Sr$_{4}$SeO$_{3}$ (Pm$\bar{3}$m, No. 221) | WC (remark: doubtful: the cell and its end members may not have kept one structure) | mixing energy relative to SrO and SrSe in the Fm$\bar{3}$m structure 333.7 meV per atom